[mBEEF] ScRhCd4 [F-43m]: cell volume = 464.3 Å³, number of atoms in the cell = 24
[r2SCAN+rVV10] Na4MgHgF8 [Immm]: unit cell volume (28 atoms) = 394.8 Å³
[vdW-DF-cx] La2ScNb [Pmm2]: volume of the unit cell = 103.5 Å³, number of formula units Z = 1, volume per atom = 25.88 Å³
[r²SCAN] MnFeCo2P4 [Pmc21]: cell volume = 182.7 Å³, number of formula units Z = 2, volume per atom = 11.42 Å³
[DFT-LDA] MgRh2Ga [Fm-3m]: cell volume V (16 atoms) = 215.4 Å³
[GGA-PBEsol] Fe5Co3PtNi [P4mm]: volume of the conventional unit cell = 114.8 Å³, number of formula units Z = 1
[optB86b-vdW] Li2PbGeS4 [I-42m]: unit cell volume (Z = 2) = 332.0 Å³
[SCAN] Fr2KAlCl6 [Fm-3m]: unit cell volume = 1210 Å³, number of atoms in the cell = 40, volume per atom = 30.24 Å³
[r²SCAN] Sr2Au15In2 [R-3m]: unit cell volume (hexagonal axes) = 1164 Å³, number of atoms in the cell = 57, volume per atom = 20.42 Å³
[PET-OMat-S (machine-learned potential)] TaIrRhZn [I-4m2]: unit-cell volume (Z = 2) = 120.1 Å³, volume per atom = 15.01 Å³
[GGA-PBEsol] TeSe [Cmcm]: conventional cell volume = 209.7 Å³, number of formula units Z = 4
[GGA-PBEsol] LiMgSeH [R-3m]: cell volume V (hexagonal axes, 24 atoms) = 430.2 Å³, volume per atom = 17.93 Å³
[GGA-PBEsol] Sr3As2 [P-3m1]: unit-cell volume = 158.6 Å³, number of formula units Z = 1
[GGA-PBEsol] In6GaP4As3 [R3m]: cell volume V (hexagonal axes, Z = 3) = 1083 Å³, volume per atom = 25.79 Å³
[GGA-PBEsol] MgZnO2 [Pmn21]: unit cell volume (8 atoms) = 94.86 Å³
[r²SCAN] InCu3Se2 [C2/m]: unit cell volume = 469.3 Å³, number of atoms in the cell = 24